Calculated properties

r2SCAN run on Rb2LiYF6 (Fm-3m) finished: magnetic moment = 0.00 μB/formula unit